1. tetragonal Ti₂CuSb₃ (titanium copper antimonide) (space group P4̄m2): r2SCAN spin polarisation at Fermi level 15 %
2. monoclinic RbNiUTe₃ (rubidium nickel uranium telluride) (space group P2₁/m): r2SCAN+rVV10 spin polarisation at Fermi level 58 %
3. rhombohedral CuNi₂IrO₆ (copper nickel iridium oxide) (space group R3): r2SCAN+U spin polarisation at Fermi level -98 %
4. 6H-CrBaO₃ (space group P6₃/mmc): r2SCAN+U spin polarisation at Fermi level -100 %
5. LaMgSn (space group P63/mmc): r2SCAN spin polarisation at Fermi level -9 %
6. tetragonal Sc₂ZrInO (scandium zirconium indium oxide) (space group P4/mmm): r2SCAN spin polarisation at Fermi level -7 %
7. Co4GaAl3 (space group Pmmm): r2SCAN spin polarisation at Fermi level 0.0 %
8. Pd5Zn (space group Cmmm): r2SCAN spin polarisation at Fermi level -13 %